## Pu2I2Cl3 (space group C2/m)
r²SCAN+rVV10 results
Pu spin moment magnitude (with SOC): 4.97 μB
total spin mag. moment incl. SO coupling: 10.72 μB per formula unit

## K3Sr2UTe6 (space group C2/m)
r²SCAN+rVV10 results
U spin moment magnitude (with SOC): 1.52 μB

## orthorhombic Ta6VFe5 (space group Cmmm)
r2SCAN meta-GGA results
Ta spin moment magnitude (with SOC): 0.30 μB
V spin moment magnitude (with SOC): 0.50 μB
total spin mag. moment incl. SO coupling: 5.23 μB per formula unit

## Tl2SrUSe4 (space group P2/m)
r²SCAN+rVV10 results
U spin moment magnitude (with SOC): 1.89 μB

## tetragonal Y2FeIr4Si3 (space group P-4m2)
r2SCAN meta-GGA results
Fe spin moment magnitude (with SOC): 2.84 μB

## rhombohedral Ra4Mn3AmO12 (space group R-3m)
r²SCAN+U results
Mn spin moment magnitude (with SOC): 2.60 μB
Am spin moment magnitude (with SOC): 4.29 μB

## Ni2Rh4IrPt (space group P4/mmm)
r2SCAN meta-GGA results
Ni spin moment magnitude (with SOC): 0.90 μB
Rh spin moment magnitude (with SOC): 0.35 μB
Ir spin moment magnitude (with SOC): 0.29 μB
Pt spin moment magnitude (with SOC): 0.20 μB
total spin mag. moment incl. SO coupling: 3.52 μB per formula unit

## monoclinic Rb2NpSbTe4 (space group P2/m)
r²SCAN+rVV10 results
Np spin moment magnitude (with SOC): 3.70 μB